Computed values

PBEsol+DMFT run on LaFe2Sn (P63/mmc) finished: electronic heat capacity coefficient = 67.24 mJ/(mol K²)
PBEsol+DMFT run on VNb (Imma) finished: electronic heat capacity coefficient = 10.604 mJ/(mol K²) [measured: Nb0.5V0.5 (alloy, Im-3m): Sommerfeld coefficient = 8.16 mJ/(mol K²)]
PBEsol+DMFT run on ScHfIrCo (F-43m), -1% biaxial strain parallel to (110) finished: electronic heat capacity coefficient = 14.004 mJ/(mol K²)
PBEsol+DMFT run on Nb₂CSb MAX phase finished: electronic heat capacity coefficient = 7.388 mJ/(mol K²)
PBEsol+DMFT run on TiIrCuIn (F-43m), on the lattice of ZrIrCuIn finished: electronic heat capacity coefficient = 9.368 mJ/(mol K²)
PBEsol+DMFT run on CrCo4 (I4/m), (110) surface, 3.9 Å film finished: electronic heat capacity coefficient = 106.00 mJ/(mol K²)
PBEsol+DMFT run on NiTeSe (P3m1) finished: electronic heat capacity coefficient = 3.354 mJ/(mol K²)
PBEsol+DMFT run on Ti₄NbCo₅ (P4/mmm), external pressure of 1.5 GPa finished: electronic heat capacity coefficient = 51.59 mJ/(mol K²)
PBEsol+DMFT run on W₂Co₃Al₃ (P4mm) finished: electronic heat capacity coefficient = 17.264 mJ/(mol K²)
PBEsol+DMFT run on Ti₂Sn (P6₃/mmc) finished: electronic heat capacity coefficient = 1.656 mJ/(mol K²)
PBEsol+DMFT run on Ag3Pt3NiSn (Amm2) finished: electronic heat capacity coefficient = 14.672 mJ/(mol K²)
PBEsol+DMFT run on NbZrCN (R3m), on the lattice of VZrCN finished: electronic heat capacity coefficient = 3.060 mJ/(mol K²)
PBEsol+DMFT run on YCo₂Ag (P4/mmm), in the ScCo₂Ag lattice finished: electronic heat capacity coefficient = 40.04 mJ/(mol K²)
PBEsol+DMFT run on Mg₂Sc₂Co (I4/mmm), (110) facet, 8.8 Å thick layer finished: electronic heat capacity coefficient = 9.250 mJ/(mol K²)
PBEsol+DMFT run on TiRhPt (P6₃/mmc) finished: electronic heat capacity coefficient = 5.073 mJ/(mol K²)
PBEsol+DMFT run on Co₂PtAl₃ (P4/mmm) finished: electronic heat capacity coefficient = 5.730 mJ/(mol K²)
PBEsol+DMFT run on TiAl₂ (P2₁/m), in the NiAl₂ lattice finished: electronic heat capacity coefficient = 6.291 mJ/(mol K²)
PBEsol+DMFT run on CoNiAgAl (Pmm2) finished: electronic heat capacity coefficient = 24.232 mJ/(mol K²)
PBEsol+DMFT run on Rh3Ni (P63/mmc) finished: electronic heat capacity coefficient = 36.764 mJ/(mol K²)
PBEsol+DMFT run on NdRhSi₃ (I4mm), (100) facet, 4.2 Å thick layer finished: electronic heat capacity coefficient = 11.960 mJ/(mol K²)
PBEsol+DMFT run on Ti₂GeAsTe₂ (P-4m2) finished: electronic heat capacity coefficient = 5.862 mJ/(mol K²)
PBEsol+DMFT run on Ti₈ZnSb₂ (C2/m), (100) facet, 13.5 Å thick layer finished: electronic heat capacity coefficient = 38.39 mJ/(mol K²)
PBEsol+DMFT run on WMo2SnS8 (Pm) finished: electronic heat capacity coefficient = 3.46 mJ/(mol K²)
PBEsol+DMFT run on RhPtNiGa (F-43m), (110) facet, 8.4 Å thick layer finished: electronic heat capacity coefficient = 31.140 mJ/(mol K²)